Compound	Symmetry	Method	Remark	Result
Na3As-type Rb3Sb	-	DFT (r2SCAN)	-	unit cell volume (Z = 2) 395.5 Å³; volume per atom 49.44 Å³
Cs2I4Pd	Immm, No. 71	r2SCAN+rVV10	-	unit cell volume (14 atoms) 744.8 Å³; volume per atom 53.20 Å³
AgBr2Na	R-3m, No. 166	PET-MAD-S 1.6 (machine-learned potential)	-	unit cell volume (hexagonal axes) 302.9 Å³; number of formula units Z 3
CdGeRb2Se4	I-42m, No. 121	r2SCAN+rVV10	-	volume of the unit cell 462.1 Å³; number of atoms in the cell 16; volume per atom 28.88 Å³
LiCa2SbTe4	I4/mmm	rev-vdW-DF2	-	conventional cell volume 486.1 Å³; number of atoms in the cell 16
NiSi3TiV	Amm2, No. 38	DFT (r2SCAN)	-	unit cell volume (12 atoms) 153.9 Å³
As3GaIn3Sb	Pm, No. 6	WC	-	volume of the conventional unit cell (8 atoms) 225.7 Å³
C2CuNaO6	R-3, No. 148	DFT (r2SCAN)	-	unit cell volume (hexagonal axes, Z = 3) 303.0 Å³
Bi2MgS6	C2/m, No. 12	MACE-MPA-0 (machine-learned potential)	-	conventional cell volume (18 atoms) 444.7 Å³
Au3Ba2Zn	Pmm2, No. 25	DFT (r2SCAN)	-	volume of the unit cell (Z = 1) 169.3 Å³
CGaW2	P6_3/mmc, No. 194	PET-OMat-S (machine-learned potential)	-	volume of the conventional unit cell (Z = 2) 108.8 Å³; volume per atom 13.60 Å³
SSeW	C2/m, No. 12	PET-OMat-S+D3(BJ) (machine-learned potential)	-	unit cell volume 452.2 Å³; number of atoms in the cell 24
FH2Na3	P-3m1, No. 164	DFT (r2SCAN)	-	unit cell volume (Z = 1) 78.60 Å³; volume per atom 13.10 Å³
O5TiW	Amm2, No. 38	PBEsol+U	-	volume of the unit cell 181.6 Å³; number of formula units Z 2
Mg30O32VY	P4/mmm, No. 123	r2SCAN+U	-	conventional cell volume (Z = 1) 618.2 Å³
Mg2V2Zr	I4/mmm	DFT (r2SCAN)	not the ground state; doubtful	unit cell volume (Z = 2) 181.6 Å³
monoclinic As2Te3	-	rev-vdW-DF2	-	unit cell volume 577.2 Å³; number of formula units Z 4
AgTe2Y	P3m1, No. 156	r2SCAN+rVV10	-	conventional cell volume (4 atoms) 125.3 Å³
Al4AsSb3	P3m1, No. 156	DFT-LDA	-	unit-cell volume 214.8 Å³; number of formula units Z 1
Ba2O7V2	P-1, No. 2	DFT (r2SCAN)	-	unit cell volume (44 atoms) 721.2 Å³
Ni2B	P63/mmc	DFT (r2SCAN)	-	unit cell volume 54.49 Å³; number of formula units Z 2
ordered GaSe0.75S0.25	P3m1, No. 156	SevenNet-l3i5+D3(BJ) (machine-learned potential)	-	unit cell volume 190.8 Å³; number of atoms in the cell 8; volume per atom 23.86 Å³
IRhTe	P-3m1, No. 164	r2SCAN+rVV10	-	unit cell volume 160.8 Å³; number of formula units Z 2; volume per atom 26.80 Å³
CuInF2Cl2	P4mm	DFT-LDA	-	unit cell volume 92.80 Å³; number of atoms in the cell 6